Calculated properties

Ge4Sn2SiC (Pm) by HSE → volume of the unit cell 175.4 Å³, number of atoms in the cell 8, volume per atom 21.93 Å³